Computed values

With PET-MAD-S 1.6 (machine-learned potential), we obtain for AtHg (Fm$\bar{3}$m, cubic) a unit cell volume (8 atoms) of 288.0 Å³ and a volume per atom of 36.00 Å³.
Calculations on Ga2AlB2As5 (R3m) with PBEsol yield a volume of the conventional unit cell (hexagonal axes, Z = 6) of 1139 Å³.
Calculations on FeMnRbSe$_{3}$ (C222$_{1}$, orthorhombic) with r2SCAN yield a unit-cell volume (24 atoms) of 676.3 Å³.
With TM, we obtain for Pd$_{2}$TiZr$_{3}$ (P4mm, tetragonal) a unit-cell volume of 112.8 Å³ and a number of formula units Z of 1.
Calculations on chalcopyrite magnesium silicon arsenide (I$\bar{4}$2d, tetragonal) with LDA yield a volume of the unit cell (16 atoms) of 364.8 Å³ and a volume per atom of 22.80 Å³.
Calculations on Au$_{2}$SeTe (Cmc2$_{1}$, orthorhombic) with PBEsol yield a unit cell volume of 394.9 Å³ and a number of formula units Z of 4.
With HSE06, we obtain for AuBaGeSi$_{2}$ (I4mm, tetragonal) a conventional cell volume of 212.8 Å³, a number of formula units Z of 2 and a volume per atom of 21.28 Å³.
With r2SCAN, we obtain for Sn3Ge2SiN8 (R3m) a volume of the unit cell (hexagonal axes) of 470.4 Å³ and a number of formula units Z of 3.
Calculations on GaLa$_{2}$Ru (P2$_{1}$/m, monoclinic) with r2SCAN yield a volume of the unit cell of 205.5 Å³ and a number of formula units Z of 2.
Calculations on PtRhRuV (Pmmm, orthorhombic) with PBEsol yield a unit cell volume (4 atoms) of 54.18 Å³.
With PET-OMAD-S (machine-learned potential), we obtain for stannite copper cadmium germanium sulfide a volume of the conventional unit cell (Z = 2) of 309.2 Å³ and a volume per atom of 19.33 Å³.
Calculations on Co$_{2}$Ge$_{4}$Ho$_{3}$ (C2/m, monoclinic) with r2SCAN yield a unit-cell volume (18 atoms) of 331.2 Å³.
With PBEsol, we obtain for AlIn$_{4}$P$_{5}$ (I$\bar{4}$m2, tetragonal) a volume of the unit cell (20 atoms) of 486.0 Å³.
Calculations on Mo$_{16}$O$_{44}$Y (P1, triclinic) with r2SCAN+U yield a volume of the unit cell (61 atoms) of 952.8 Å³.
With r2SCAN, we obtain for Ge$_{2}$MgPt$_{4}$Sc (Amm2, orthorhombic) a unit cell volume (Z = 2) of 263.2 Å³ and a volume per atom of 16.45 Å³.
Calculations on NiIn2 (I4/mcm) with PBE yield a unit cell volume (Z = 4) of 229.3 Å³.
Calculations on ScGaWO6 (P-31c) with HSE06 yield a conventional cell volume (18 atoms) of 194.2 Å³ and a volume per atom of 10.79 Å³.
With MS0, we obtain for 2H-ScCuO2 (P63/mmc) a unit cell volume (Z = 2) of 103.7 Å³.
With r2SCAN, we obtain for GeSb$_{3}$Zr$_{5}$ (P6$_{3}$/mcm, hexagonal) a cell volume V (18 atoms) of 382.0 Å³ and a volume per atom of 21.22 Å³.
Calculations on LiO$_{6}$Ti$_{3}$ (Cm, monoclinic) with MACE-MPA-0 (machine-learned potential) yield a unit cell volume (Z = 2) of 211.4 Å³.
Calculations on Ag3Al5 (P2/m) with r2SCAN yield a volume of the conventional unit cell (8 atoms) of 131.2 Å³.
With LDA, we obtain for LaNiY$_{2}$ (P4mm, tetragonal) a cell volume V (4 atoms) of 99.98 Å³ and a volume per atom of 24.99 Å³.
With r2SCAN, we obtain for GaHf$_{4}$N$_{2}$Sn (P$\bar{6}$m2, hexagonal) a cell volume V of 127.8 Å³ and a number of formula units Z of 1.
Calculations on Rb2AgMnCl6 (Fm-3m) with r2SCAN+U+rVV10 yield a unit cell volume of 1015 Å³, a number of atoms in the cell of 40 and a volume per atom of 25.38 Å³.